Calculated properties

(110) tetragonal cesium monosilicide surface (No. 137) by r2SCAN+rVV10 -> surface semilocal electron affinity 0.38 eV, surface semilocal ionisation energy 2.25 eV